DFT results

Calculations on the Ni5Ga3/3C-SiC(001) contact with r2SCAN yield an interface energy of 1.46 J/m².
Calculations on InHgAs [C2/m] with PBEsol yield a computed band gap of 0.00 eV.